Calculated properties

When InZn2Rh4Hf (space group No. 123) is calculated with PBEsol + SOC, the plasma energy ħω_p is 3.5 eV, the root-mean-square Fermi velocity is 0.62 ×10⁶ m/s, the electronic density of states N(EF) for both spin directions is 0.18 per eV per atom, the electron-phonon interaction constant λel-ph is 0.09, the transport electron-phonon coupling constant is 0.09 and the phonon energy at which the cumulative transport electron-phonon coupling reaches half its total is 16 meV.
When Pd6Pt2Bi (space group C2/m) is calculated with r2SCAN, the bulk modulus K is 179 GPa.
When NpPdBaO6 (space group No. 163) is calculated with r2SCAN, the separation of the two highest valence bands in the VBM spin channel is 0.00 eV and the separation of the valence-band edges of the two spin channels is 0.11 eV.
When SrMg2TcN4 (space group Pmn21) is calculated with r2SCAN, the distance to the convex hull is 23 meV per atom, the cohesive energy is 4.59 eV per atom and the D_calc is 4.14 g/cm^3.
When ZrPdCuAl (space group P63mc) is calculated with r2SCAN, the electric field gradient Vzz at Al is 3.81 ×10²¹ V/m², the (Vxx − Vyy)/Vzz at the Al site is 0.00, the magnitude of e²qQ/h at the Al site is 13.5 MHz and the highest NQR transition frequency for Al is 4.05 MHz.
When TaRhCoZn (space group I-4m2) is calculated with r2SCAN, the lowest zone-center optical phonon frequency (negative if imaginary) is 143.1 1/cm.
We ran HSE06 on BaZrSi3O9 (space group P-6c2) and found that its calculated Eg is 6.5 eV.
When CaAgSb (space group P63mc) is calculated with r2SCAN+rVV10, the electron effective mass is 0.37 m₀.
We ran r2SCAN on a GaBe2N(10-12) slab (space group No. 194) and found that its E_vac − EF is 3.7 eV.
When Br on the O site in WOBr4 (tungsten oxytetrabromide) (space group No. 79) is calculated with HSE06, the (0/+) thermodynamic transition level above the valence band edge is 1.54 eV and the (0/+) thermodynamic transition level below the conduction band edge is 0.26 eV.
When MgCr2SnO6 (space group R3) (on the lattice of MnCr2SnO6) is calculated with HISS, the max. atomic spin moment ms is 2.658 Bohr magnetons.
We ran PBEsol on ordered BaIrAl3.5In0.5 (space group No. 10) and found that its atomic volume is 21 Å³ per atom.
We ran mBEEF on Zr3VN4 (space group Pmm2) (on the lattice of Zr3TiN4) and found that its density of states within about 0.2 eV of the Fermi energy is 0.506 states/eV per atom.
When a Mg self-interstitial in CuMgP (space group No. 62) is calculated with r2SCAN with HSE06 band edges (remark: further charges may be stable), the (+/2+) thermodynamic transition level above the valence band edge is 0.46 eV, the (+/2+) thermodynamic transition level below the conduction band edge is 0.04 eV, the (0/+) thermodynamic transition level above the valence band edge is 0.48 eV and the (0/+) thermodynamic transition level below the conduction band edge is 0.01 eV.
We ran PBEsol on ordered Mg0.25Zn0.75Se0.5Te0.5 (space group No. 156) and found that its lowest zone-center optical phonon frequency (negative if imaginary) is 32.00 1/cm, its average lattice thermal conductivity at 300 K is 6.271 W/mK, its lattice contribution to the thermal conductivity normal to the c axis at 300 K is 6.974 W/mK and its Tr(κL)/3 at 300 K with zero isotopic mass variance is 6.506 W/mK.
We ran r2SCAN and r2SCAN+rVV10 on As2Se5 (space group Fdd2) (remark: signs depend on the cell's orientation) and found that its electronic contribution to the Pockels coefficient r51 is 2.49 pm/V, its electronic contribution to the Pockels coefficient r42 is -3.26 pm/V, its electronic contribution to the Pockels coefficient r23 is -3.23 pm/V, its electronic contribution to the Pockels coefficient r13 is 2.13 pm/V and its electronic contribution to the Pockels coefficient r33 is 1.44 pm/V.